Compound	Space group	Theory	Result
MnReI$_2$Cl$_4$	C2, no. 5	r²SCAN+U	mass density 4.35 g/cc; E$_{hull}$ (compound itself excluded from the hull) 29 meV/atom
V$_2$FeH$_6$	Fm$\bar{3}$m, no. 225	r2SCAN	mass density 4.69 g/cc; energy of cohesion 3.18 eV per atom; density of states at the Fermi level 0.44 per eV per atom
ScPd$_3$B	Pm$\bar{3}$m, no. 221	r²SCAN+rVV10	mass density 8.49 g/cc; energy of cohesion 5.30 eV per atom; density of states at the Fermi level 0.568 per eV per atom
TlMoCl$_6$	P$\bar{3}$1m, no. 162	r²SCAN+U+rVV10	mass density 3.88 g/cc
Sr$_2$GeTcO$_6$	P4/mcc, no. 124	r²SCAN+rVV10	mass density 6.30 g/cc; E$_{hull}$ (compound itself excluded from the hull) 35 meV/atom; energy of cohesion 5.66 eV per atom
Cs$_2$NaOsO$_6$	Fmm2, no. 42	r2SCAN	mass density 5.62 g/cc; energy of cohesion 4.17 eV per atom
HgTaS2	P-6m2	r2SCAN	mass density 8.20 g/cc; energy of cohesion 4.47 eV per atom; density of states at the Fermi level 0.55 per eV per atom
LiZnAsO$_3$	P$\bar{1}$, no. 2	r2SCAN	mass density 4.09 g/cc; E$_{hull}$ (compound itself excluded from the hull) 29 meV/atom; energy of cohesion 4.11 eV per atom
ordered ZrI$_{1.5}$Br$_{0.5}$	P2$_1$/m, no. 11	r²SCAN+rVV10	mass density 5.79 g/cc; E$_{hull}$ (compound itself excluded from the hull) 11 meV/atom; energy of cohesion 4.12 eV per atom
MgAu$_2$Al	Fm$\bar{3}$m, no. 225	r2SCAN	mass density 11.10 g/cc; E$_{hull}$ (compound itself excluded from the hull) 47 meV/atom; energy of cohesion 3.52 eV per atom; density of states at the Fermi level 0.25 per eV per atom
YCH	C2/m	r2SCAN	mass density 4.34 g/cc; E$_{hull}$ (compound itself excluded from the hull) 1 meV/atom; energy of cohesion 5.30 eV per atom; density of states at the Fermi level 0.21 per eV per atom
CsAu$_2$P	P4/nmm, no. 129	r²SCAN+rVV10	mass density 8.15 g/cc; energy of cohesion 3.42 eV per atom